Q: What does r2SCAN+U give for KCe(CO3)2 (space group C2/c, monoclinic)?
A: The computed Eg is 2.04 eV.

Q: What does r2SCAN+U give for a randomly mixed alloy of NixMg1−xTiO3 (x = 0.75) (space group R-3, rhombohedral)?
A: The site-averaged size of the atomic-sphere spin moment on nickel is 1.69 μB.

Q: What does r²SCAN give for Mg2FePd9 (space group P4/mmm, tetragonal)?
A: The ρλ along the worst axis is 13.9 ×10⁻¹⁶ Ω m² and the spin polarization of the current is 29 %.

Task: estimate the r²SCAN result for the 193Ir Mössbauer parameters of NiIr3Ga4 (space group I4/mmm, tetragonal).
Answer: average isomer shift relative to Ir metal -0.61 mm/s

Q: What does r2SCAN+rVV10 give for RbMg2Cd2Sb3 (space group Pmmm, orthorhombic)?
A: The me* along a is 0.14 m_e, the b-axis electron effective mass is 0.16 m_e and the effective electron mass in the c direction is 0.26 m_e.

Task: estimate the r²SCAN result for GaCrTi3Se8 (space group R3m, rhombohedral).
Answer: largest magnetic moment from the spin density integrated over an atomic sphere 2.84 μB

Q: What does r²SCAN give for Mg4In5Sn (space group P4/mmm, tetragonal)?
A: The mean atomic volume is 23.6 Å^3/atom.

Task: estimate the HISS result for UNi5Al2 (space group I4/mmm).
Answer: net spin moment 0.26 Bohr magnetons per atom

Task: estimate the r²SCAN result for MgPd8Pt2 (space group C2/m).
Answer: Vzz(Mg) 0.14 ×10²¹ V/m², magnesium electric field gradient (EFG) asymmetry parameter 0.44, magnitude of the Mg quadrupole coupling constant 0.674 MHz and maximum magnesium nuclear quadrupole resonance (NQR) frequency 0.195 MHz

Task: estimate the r²SCAN result for Y6Cu8P8O3 (space group C222, orthorhombic).
Answer: number of 2p electrons per oxygen atom in filled states 4.9 and O 2p-band center vs. EF (occupied states) -4.68 eV

Q: What does r²SCAN give for Sn on Al's site in alpha-Al2O3 (space group R-3c)?
A: The metastable (+1/0) defect level above the top of the valence band is 5.12 eV and the metastable (0/-1) defect level above the top of the valence band is 4.99 eV.

Task: estimate the r2SCAN+rVV10 result for CaCu2O4 (space group I41/a, tetragonal).
Answer: shear modulus of elasticity 61 GPa and Young modulus 159 GPa

Q: What does isotropic Eliashberg theory in r2SCAN give for SmRuGe (space group P4/nmm, tetragonal)?
A: The r2SCAN superconducting transition temperature from isotropic Eliashberg theory including any spin-orbit correction is 0.7 K.

Task: estimate the HSE06 result for CuHgPu2O8 (space group Pm).
Answer: computed direct gap Eg^dir 2.41 eV

Task: estimate the r2SCAN shifted to the HSE06 gap + SOC result for Bi4O5Br2 (space group P21, monoclinic).
Answer: n(589 nm) at 29° from the a axis 2.39, RI at 589 nm (along b) 2.48 and index of refraction at 589 nm for light polarized 37° from the c-axis 2.49

Task: estimate the HSE06 result for a (02-21) slab of BaGe7P12 (space group R-3, rhombohedral) (P termination above Ge, from the bulk band edges).
Answer: conduction band minimum below the vacuum level 3.72 eV